Simulation summary

With r2SCAN+rVV10, we obtain for a (120)-oriented surface of monoclinic P4O7Se in P21/c a surface energy of 0.15 J/m². Calculations on a (100)-oriented surface of cubic V4GaS8 in F-43m with GGA-PBEsol yield a surface energy of 0.44 J/m². With r2SCAN+rVV10, we obtain for a (10-10)-oriented surface of trigonal Pd2Te3 in P-3m1 (top layer 3 Te, then 4 Pd) a surface energy of 0.66 J/m². Calculations on the (110) surface of Sc2TiO5 in Cmc21 (ending in 2 O over O) with r²SCAN yield a surface energy of 0.93 J/m². With r²SCAN, we obtain for a (100)-oriented surface of monoclinic Hf3Ca2Sr4O10S2 in P21/c a surface energy of 0.46 J/m². With r²SCAN, we obtain for a (0001)-oriented surface of rhombohedral Ru2Sr3O9 in R-3m a surface energy of 0.63 J/m². With r²SCAN, we obtain for a (310)-oriented surface of monoclinic Co13Fe2 in C2/m a surface energy of 2.67 J/m². Calculations on the (110) surface of Hf3Zn3N in Fd-3m with r²SCAN yield a surface energy of 2.07 J/m². Calculations on a (310)-oriented surface of tetragonal NiMg4 in I4/m (top layer Mg, then Mg and Ni) with r²SCAN yield a surface energy of 0.87 J/m². Calculations on the (100) surface of Sc2NiIn2Sn4 in Cmmm (4.2 Å film) with PET-MAD-S 1.6 (machine-learned potential) yield a surface energy of 0.92 J/m². With r²SCAN, we obtain for a (40-1)-oriented surface of monoclinic V2CoSe4 in C2/m (top layer Co0.5Se0.5 (out of CoSe2), then a half-occupied layer of V, a half-occupied layer of Se, a half-occupied layer of Se, a half-occupied layer of V, Co0.5Se1.5 (out of CoSe2) and V) a surface energy of 0.57 J/m². With HSE12s, we obtain for a (100)-oriented surface of orthorhombic Sc2S2Se in Immm (slab thickness = 3.7 Å) (remark: doubtful: it includes the strain energy of another functional's geometry) a surface energy of 0.77 J/m². Calculations on a (2-1-16)-oriented surface of rhombohedral Ta6C3N in R3 with r2SCAN+rVV10 yield a surface energy of 3.31 J/m². Calculations on the (021) surface of Cu16InAl15Se16S16 in C2 with r²SCAN yield a surface energy of 0.58 J/m². Calculations on a (010)-oriented surface of alpha-PtZr with r²SCAN yield a surface energy of 1.73 J/m². Calculations on the (001) surface of HfAlAs in P4/nmm with GGA-PBEsol yield a surface energy of 0.58 J/m². Calculations on a (10-12)-oriented surface of trigonal LiSbTe2 in P-3m1 with r2SCAN+rVV10 yield a surface energy of 0.41 J/m². Calculations on a (111)-oriented surface of triclinic MoMgO4 in P-1 with r²SCAN yield a surface energy of 0.77 J/m². Calculations on a (011)-oriented surface of monoclinic AgYBaO3 in P21/m (top layer Ba, then O and AgO) with r²SCAN yield a surface energy of 0.64 J/m². With GGA-PBEsol, we obtain for the (001) surface of Pt8Ni in I4/mmm (7.7 Å film) a surface energy of 2.25 J/m². Calculations on a (42-1)-oriented surface of monoclinic Bi2Al4InSb3 in C2 with r2SCAN+rVV10 yield a surface energy of 0.65 J/m². Calculations on the (211) surface of Ti2WB2 in P4/mbm with r²SCAN yield a surface energy of 3.15 J/m². With r²SCAN, we obtain for a (113)-oriented surface of tetragonal Pt5LuSi in P4/mmm a surface energy of 1.93 J/m². Calculations on a (21-31)-oriented surface of rhombohedral Ba3SeO6 in R-3 with r²SCAN yield a surface energy of 0.72 J/m².